{"compound": "Sc₁₁Ni₈Bi₁₁", "space_group": "C2, monoclinic", "method": "r2SCAN+rVV10", "magnetic moment [μB/formula unit]": 0.00}
{"compound": "Mg₁₂Ni₂₃VO₃₆", "space_group": "Cm, monoclinic", "method": "r2SCAN+U", "magnetic moment [μB/formula unit]": 5.00}
{"compound": "Mo₂VSe₄Te₂", "space_group": "P3m1, trigonal", "method": "optPBE-vdW", "remark": "another spin order may be lower", "magnetic moment [μB/formula unit]": 0.95}
{"compound": "LiAs₂F₇", "space_group": "Cm, monoclinic", "method": "r2SCAN+rVV10", "magnetic moment [μB/formula unit]": 0.00}
{"compound": "CrO₂ (chromium(IV) oxide)", "space_group": "I4₁/amd, tetragonal", "method": "r2SCAN+U", "magnetic moment [μB/formula unit]": 2.00}
{"compound": "Tl4AgGaTe4", "space_group": "I222", "method": "r²SCAN", "magnetic moment [μB/formula unit]": 0.00}
{"compound": "MAX-phase Ti₂GaN", "method": "r²SCAN", "magnetic moment [μB/formula unit]": 0.00}
{"compound": "TiV2B6", "space_group": "P6/mmm", "method": "r²SCAN", "magnetic moment [μB/formula unit]": 0.00}
{"compound": "HfCoIrGa", "space_group": "F-43m", "method": "r²SCAN", "magnetic moment [μB/formula unit]": 0.00}
{"compound": "In₇As₅Te₃", "space_group": "R3m, rhombohedral", "method": "r2SCAN+rVV10", "magnetic moment [μB/formula unit]": 0.00}
{"compound": "La₄Mo₂O₉", "space_group": "I4̄, tetragonal", "method": "GGA-PBE", "magnetic moment [μB/formula unit]": 0.00}
{"compound": "Fe₂Ir₃RhPt₃", "space_group": "Cm, monoclinic", "method": "GGA-PBEsol", "remark": "not the ground state", "magnetic moment [μB/formula unit]": 5.82}
{"compound": "Mg₂Ti₃CN₄", "space_group": "R3̄m, rhombohedral", "method": "r²SCAN", "magnetic moment [μB/formula unit]": 0.00}
{"compound": "Y4Co3Ga16", "space_group": "P4/mmm", "method": "r²SCAN", "magnetic moment [μB/formula unit]": 0.00}
{"compound": "Ag₇Co₃", "space_group": "C2/m, monoclinic", "method": "HSE", "remark": "another spin order may be lower", "magnetic moment [μB/formula unit]": 6.23}
{"compound": "Bi₂SbSe₅", "space_group": "C2/m, monoclinic", "method": "r2SCAN+rVV10", "magnetic moment [μB/formula unit]": 0.00}
{"compound": "Nb₃Mn₅Co₃Zn", "space_group": "P3m1, trigonal", "method": "HSE12s", "remark": "another spin order may be lower", "magnetic moment [μB/formula unit]": 18.64}
{"compound": "Ti₃SbH", "space_group": "P6₃/mmc, hexagonal", "method": "r²SCAN", "magnetic moment [μB/formula unit]": 2.12}
{"compound": "Ba₂SnP₂F₂", "space_group": "P4̄m2, tetragonal", "method": "BEEF-vdW", "magnetic moment [μB/formula unit]": 0.00}
{"compound": "GeCrTe3", "space_group": "R-3", "method": "optB88-vdW", "magnetic moment [μB/formula unit]": 3.00}
{"compound": "Y₂O₂Te (yttrium oxytelluride)", "space_group": "I4/mmm, tetragonal", "method": "GGA-PBE", "magnetic moment [μB/formula unit]": 0.00}
{"compound": "DyHg₆", "space_group": "P4/mmm, tetragonal", "method": "r²SCAN", "remark": "4f moments left out", "magnetic moment [μB/formula unit]": 0.00}
{"compound": "LiGaTiO4", "space_group": "Imma", "method": "r²SCAN", "magnetic moment [μB/formula unit]": 0.00}
{"compound": "Ca15HgAl24O52", "space_group": "R3m", "method": "r²SCAN", "magnetic moment [μB/formula unit]": 0.00}